Calculated properties

r2SCAN predicts that monoclinic Li3MnPtO6 in C2 has a Mn-site Vzz of 2.67 ×10²¹ V/m², an EFG asymmetry (Mn) of 0.03, a magnitude of CQ(Mn) of 21.3 MHz and a max. NQR freq. (Mn) of 6.39 MHz.

r2SCAN predicts that monoclinic Ca2MgRuO6 in C2/m has a Ca-site Vzz of -2.46 ×10²¹ V/m², an EFG asymmetry (Ca) of 0.44, a magnitude of CQ(Ca) of 2.42 MHz, a max. NQR freq. (Ca) of 0.509 MHz, a Mg-site Vzz of -0.29 ×10²¹ V/m² and an EFG asymmetry (Mg) of 0.14.

r2SCAN predicts that BaLa2WO7 in P21/c has a Ba-site Vzz of 9.59 ×10²¹ V/m², an EFG asymmetry (Ba) of 0.76, a magnitude of CQ(Ba) of 54.7 MHz, a max. NQR freq. (Ba) of 29.9 MHz, a W-site Vzz of -6.75 ×10²¹ V/m² and an EFG asymmetry (W) of 0.39.

r²SCAN+rVV10 gives monoclinic C4H6CuN6S2 in P21/c a Cu-site Vzz of -3.73 ×10²¹ V/m², an EFG asymmetry (Cu) of 0.95, a magnitude of CQ(Cu) of 19.8 MHz and a max. NQR freq. (Cu) of 11.3 MHz.

r2SCAN predicts that filled skutterudite CeFe4As12 has a Ce-site Vzz of 0.00 ×10²¹ V/m², a Fe-site Vzz of 2.68 ×10²¹ V/m², an EFG asymmetry (Fe) of 0.00, an As-site Vzz of -14.9 ×10²¹ V/m², an EFG asymmetry (As) of 0.38 and a magnitude of CQ(As) of 112 MHz.

r²SCAN+U+rVV10 predicts that monoclinic Li3MnBr6 in P21/c has a Mn-site Vzz of -0.50 ×10²¹ V/m², an EFG asymmetry (Mn) of 0.70, a magnitude of CQ(Mn) of 4.00 MHz and a max. NQR freq. (Mn) of 1.11 MHz.

r2SCAN gives monoclinic LiOsO4 in P2/c a Li-site Vzz of 0.02 ×10²¹ V/m².

r2SCAN predicts that orthorhombic Co2ZnIn in Pmmm has a Co-site Vzz of -2.21 ×10²¹ V/m², an EFG asymmetry (Co) of 0.04, a magnitude of CQ(Co) of 22.5 MHz, a max. NQR freq. (Co) of 4.81 MHz, a Zn-site Vzz of -2.27 ×10²¹ V/m² and an EFG asymmetry (Zn) of 0.66.

r2SCAN gives monoclinic Na3H2F in C2/c a F-site Vzz of -0.105 ×10²¹ V/m² and an EFG asymmetry (F) of 0.66.

r²SCAN+rVV10 gives monoclinic GaSnBrCl4 in C2/m a Br-site Vzz of -21.4 ×10²¹ V/m², an EFG asymmetry (Br) of 0.55, a magnitude of CQ(Br) of 160 MHz and a max. NQR freq. (Br) of 83.8 MHz.

r²SCAN+U gives U3O7F in Amm2 a F-site Vzz of 6.18 ×10²¹ V/m² and an EFG asymmetry (F) of 0.05.

r2SCAN gives monoclinic TaNb4Au in P2/m a Ta-site Vzz of -5.16 ×10²¹ V/m², an EFG asymmetry (Ta) of 0.06, a magnitude of CQ(Ta) of 395 MHz and a max. NQR freq. (Ta) of 84.7 MHz.

r2SCAN gives hexagonal TmPdIn in P-62m an In-site Vzz of -5.95 ×10²¹ V/m², an EFG asymmetry (In) of 0.64, a magnitude of CQ(In) of 111 MHz and a max. NQR freq. (In) of 17.9 MHz.

r²SCAN+U gives monoclinic Y2MnHfO6 in P21/c an Y-site Vzz of -9.76 ×10²¹ V/m², an EFG asymmetry (Y) of 0.99, a Mn-site Vzz of 4.40 ×10²¹ V/m², an EFG asymmetry (Mn) of 0.29, a magnitude of CQ(Mn) of 35.1 MHz and a max. NQR freq. (Mn) of 10.4 MHz.

r2SCAN gives tetragonal La2MgPd4Zn3 in P-4m2 a La-site Vzz of 1.86 ×10²¹ V/m², an EFG asymmetry (La) of 0.51, a magnitude of CQ(La) of 9.26 MHz, a max. NQR freq. (La) of 1.93 MHz, a Mg-site Vzz of -0.13 ×10²¹ V/m² and an EFG asymmetry (Mg) of 0.00.

r2SCAN predicts that K2Am2Ti3O10 in Fmm2 has a K-site Vzz of 1.26 ×10²¹ V/m², an EFG asymmetry (K) of 0.08, a magnitude of CQ(K) of 1.84 MHz and a max. NQR freq. (K) of 0.921 MHz.

r²SCAN+U predicts that orthorhombic ZnNi4O6 in Cmcm has a Zn-site Vzz of 5.94 ×10²¹ V/m², an EFG asymmetry (Zn) of 0.48, a magnitude of CQ(Zn) of 17.5 MHz and a max. NQR freq. (Zn) of 5.04 MHz.

r²SCAN+rVV10 predicts that trigonal Y3SbTe2 in P-3m1 has a Sb-site Vzz of 1.77 ×10²¹ V/m², an EFG asymmetry (Sb) of 0.00, a magnitude of CQ(Sb) of 23.2 MHz, a max. NQR freq. (Sb) of 6.95 MHz, a Te-site Vzz of -0.99 ×10²¹ V/m² and an EFG asymmetry (Te) of 0.00.

r2SCAN predicts that rhombohedral TlTi2(PO4)3 in R-3c has a P-site Vzz of -0.71 ×10²¹ V/m² and an EFG asymmetry (P) of 0.73.

r2SCAN gives YSc3Rh4 in R-3m an Y-site Vzz of 0.41 ×10²¹ V/m² and an EFG asymmetry (Y) of 0.00.

r2SCAN predicts that tetragonal Ti2RuPdSb2 in I-42d has a Ti-site Vzz of -2.31 ×10²¹ V/m², an EFG asymmetry (Ti) of 0.88, a magnitude of CQ(Ti) of 13.8 MHz, a max. NQR freq. (Ti) of 2.71 MHz, a Ru-site Vzz of 0.73 ×10²¹ V/m² and an EFG asymmetry (Ru) of 0.00.

r2SCAN gives monoclinic Yb2RhRuO6 in C2/m a Rh-site Vzz of 1.59 ×10²¹ V/m², an EFG asymmetry (Rh) of 0.63, a Ru-site Vzz of 10.0 ×10²¹ V/m², an EFG asymmetry (Ru) of 0.35, a magnitude of CQ(Ru) of 112 MHz and a max. NQR freq. (Ru) of 32.7 MHz.

r²SCAN+U gives Mg2FeAsO6 in R3 a Fe-site Vzz of 2.21 ×10²¹ V/m², an EFG asymmetry (Fe) of 0.02, an As-site Vzz of 1.11 ×10²¹ V/m², an EFG asymmetry (As) of 0.01, a magnitude of CQ(As) of 8.33 MHz and a max. NQR freq. (As) of 4.17 MHz.

r²SCAN+rVV10 predicts that monoclinic TiTeO3F2 in P21/m has a Ti-site Vzz of -1.09 ×10²¹ V/m², an EFG asymmetry (Ti) of 0.63, a magnitude of CQ(Ti) of 6.50 MHz and a max. NQR freq. (Ti) of 1.33 MHz.